{"formula": "rhombohedral YO (yttrium(II) oxide)", "sg": "R-3m", "xc": "r2SCAN with the coupling to phonons", "γ (r2SCAN, with SOC correction if any) [mJ/(mol K²)]": 0.93}
{"formula": "KInMo2O8", "sg": "P-3m1", "xc": "HSE06 hybrid DFT", "lowest zone-center optical phonon frequency (negative if imaginary) [cm-1]": 47.58}
{"formula": "YCoGa3Ge", "sg": "Cmcm", "case": "(010) surface, no spin", "xc": "r2SCAN meta-GGA", "electron work function [eV]": 4.2}
{"formula": "cubic Cl6Cs2LiTl", "sg": "Fm-3m", "case": "point defect V_Cs^0, supercell of 30 atoms", "xc": "GGA-PBEsol", "calculated maximum gap around the Fermi energy [eV]": 3.223, "calculated gap between the highest occupied and lowest unoccupied levels [eV]": 0.000}
{"formula": "monoclinic CaHf3N6Zr2", "sg": "C2/m", "xc": "r2SCAN meta-GGA", "visible light transmittance of a 10 nm film [%]": 64, "width of the energy range where the principal components of Re ε differ in sign [eV]": 0.20, "average imaginary part of the interband relative permittivity (800–2500 nm)": 40}
{"formula": "ScTi3Co4", "sg": "P4/mmm", "xc": "r2SCAN meta-GGA", "local magnetic moment on Sc [μB]": -0.24, "local magnetic moment on Co [μB]": 1.37}
{"formula": "triclinic Ag3CuS8Si2Zn2", "sg": "P1", "case": "uniaxial strain ε = +2% along [010]", "xc": "GGA-PBEsol", "hole conductivity effective mass (directional harmonic mean) [m_0]": 0.751, "strain energy E_s [meV per atom]": 1.603, "uniaxial stress (tension positive) [GPa]": 1.371}
{"formula": "Li5Cu3O6", "sg": "P1", "xc": "r2SCAN shifted to the HSE06 gap", "long-wavelength limit of the optical refractive index n_∞": 2.24, "high-frequency dielectric constant": 5.01, "index of refraction n for 589 nm light": 2.96, "zero-frequency electronic birefringence Δn(0)": 1.042, "birefringence (λ = 589 nm)": 2.627, "direct-transition absorption onset at α = 1 × 10⁴ cm⁻¹ [eV]": 2.00}
{"formula": "A15 triniobium germanide", "xc": "r2SCAN meta-GGA", "local magnetic moment on Nb [μB]": 0.09}
{"formula": "C8H8BrNO2", "sg": "P21", "xc": "r2SCAN+SOC", "spin splitting ΔE_VB [meV]": 3, "conduction band spin-splitting energy [meV]": 0.00}
{"formula": "trigonal CaCd2Sb2", "sg": "P-3m1", "xc": "r2SCAN+SOC", "remark": "The undoped crystal's own electrons and holes change the coefficient by 10 μV/K or more up to 10¹⁸ per cm³ at 600 K and up to 10¹⁹ at 900 K, and the second set's often at heavier doping and lower temperature too. Those values, of which some even have their sign reversed, hang on the gap, and on giving electrons and holes the same relaxation time. r2SCAN usually makes a gap too narrow. HSE06 gives these bands a gap of 0.56 eV", "electrical conductivity per relaxation time σ/τ of the undoped material at 300 K [×10¹⁸ per Ω m s]": 0.0012, "electrical conductivity per relaxation time σ/τ of the undoped material at 600 K [×10¹⁸ per Ω m s]": 0.12, "electrical conductivity per relaxation time σ/τ of the undoped material at 900 K [×10¹⁸ per Ω m s]": 0.80}
{"formula": "monoclinic Ca2B6O11 (dicalcium hexaborate)", "sg": "P21/c", "xc": "HSE06 hybrid DFT", "calculated band-gap energy [eV]": 7.5}
{"formula": "tetragonal CaMg2Pd2", "sg": "I4/mmm", "xc": "r2SCAN meta-GGA", "Im ε_inter at ħω = 3 eV": 6.3, "Im ε_inter at ħω = 5 eV": 3.1}
{"formula": "monoclinic CaCu2F6", "sg": "C2/m", "xc": "r2SCAN+U", "mean Ca Bader volume [Å^3]": 11.9, "mean Cu Bader volume [Å^3]": 9.3, "mean F Bader volume [Å^3]": 15.0}
{"formula": "monoclinic Cs2KO7RbV2", "sg": "C2/m", "xc": "r2SCAN+SOC", "r2SCAN gap with SOC [eV]": 3.88}
{"formula": "cubic LaLiNiSn", "sg": "F-43m", "xc": "BEEF-vdW", "V/N [Å^3/atom]": 20}
{"formula": "rhombohedral Co8Fe3Ga4Sc", "sg": "R-3m", "xc": "r2SCAN meta-GGA", "V/N [Å^3/atom]": 12}
{"formula": "tetragonal CrRu2V5", "sg": "I4/mmm", "xc": "r2SCAN meta-GGA", "net spin moment [μ_B/atom]": 0.1}
{"formula": "La6GaTe5", "sg": "C2/m", "xc": "r2SCAN+rVV10", "La 5d orbital occupancy per atom": 2.1, "lanthanum 5d band centre (filled states only, Fermi level at zero) [eV]": -2.71, "La 4f orbital occupancy per atom": 0.2, "lanthanum 4f band centre (filled states only, Fermi level at zero) [eV]": -2.06, "Ga 4s orbital occupancy per atom": 1.2, "gallium 4s band centre (filled states only, Fermi level at zero) [eV]": -5.63}
{"formula": "monoclinic RbLiCu2(SO4)2(OH)·H2O", "sg": "Cm", "xc": "r2SCAN meta-GGA", "valence band effective density of states N_v at 300 K [cm^-3]": 8.4e+20, "energy separation to the next valence band of the same spin [eV]": 0.80, "absolute energy difference between the majority- and minority-spin VBMs [eV]": 0.91}
{"formula": "tetragonal CaB4 (calcium tetraboride)", "sg": "P4/mbm", "xc": "r2SCAN meta-GGA", "r2SCAN resistivity of a square wire of width 8 nm at 300 K [micro-ohm cm]": 62.0}
{"formula": "Y9U5O28", "sg": "P-1", "case": "(10-3) surface", "xc": "r2SCAN meta-GGA", "surface formation energy [J/m2]": 0.9}
{"formula": "Sb3As5Te6", "sg": "Pm", "xc": "DFT-LDA", "remark": "doubtful: it relaxed to a cell whose proportions differ from the given one's by over 8%", "V/N [Å^3/atom]": 27}
{"formula": "cubic CLa6NSn2", "sg": "Fm-3m", "xc": "r2SCAN meta-GGA", "reflectivity (450 nm) [%]": 46, "reflectivity (550 nm) [%]": 42, "reflectivity (633 nm) [%]": 41, "reflectivity (650 nm) [%]": 41}
{"formula": "CsCdAuSe2", "sg": "Cmme", "xc": "r2SCAN+rVV10", "V/N [Å^3/atom]": 30}
{"formula": "Cu(001) on Ca-ended CaTiO3(010) (orthorhombic perovskite structure)", "xc": "r2SCAN+rVV10 with HSE06 band edges", "n-type SBH [eV]": 0.720}
{"formula": "triclinic AgAu3O6", "sg": "P1", "xc": "HSE06 hybrid DFT", "calculated band-gap energy [eV]": 1.9}
{"formula": "Li9MoN5", "sg": "I-4", "xc": "r2SCAN meta-GGA", "bulk elastic modulus [GPa]": 72}
{"formula": "In3GaO6", "sg": "R3", "case": "temperature: 300, carriers: electrons, doping: 19", "xc": "AMSET in r2SCAN with spin-orbit coupling", "AMSET electron drift mobility at T = 300 K [cm² V⁻¹ s⁻¹]": 392, "n-type Seebeck coefficient S (10¹⁹ cm⁻³, 300 K, AMSET) [uV/K]": -96, "n-type PF_max at 300 K calculated with AMSET [μW/(cm K²)]": 3.6}
{"formula": "tetragonal LaOsSi3", "sg": "I4mm", "xc": "r2SCAN meta-GGA", "ħω_p (intraband, unscreened) [eV]": 4.12, "minimum principal-axis bare plasma energy ħω_p,min [eV]": 3.64, "lowest plasmon energy [eV]": 15.95, "fraction of incident sunlight absorbed by an opaque specimen [%]": 45, "visible light transmittance of a 10 nm film [%]": 20, "width of the energy range where the principal components of Re ε differ in sign [eV]": 0.00}
{"formula": "rhombohedral Ag2HfO6Se", "sg": "R3", "xc": "r2SCAN meta-GGA", "calculated lowest direct bandgap [eV]": 0.684}
{"formula": "rhombohedral LiO6SbTe", "sg": "R3", "xc": "HSE06 hybrid DFT", "calculated band-gap energy [eV]": 3.2}